Ca3Zn11 (No. 71) / r2SCAN / DOS within ~0.4 eV of EF: 0.354 states/eV per atom / VRH shear modulus G: 31.90 GPa / VRH Young's modulus: 81.93 GPa / Poisson's ratio (Voigt–Reuss–Hill average): 0.284 / longitudinal sound speed in the polycrystalline material: 4.376 km/s / speed of sound (shear waves, polycrystal): 2.403 km/s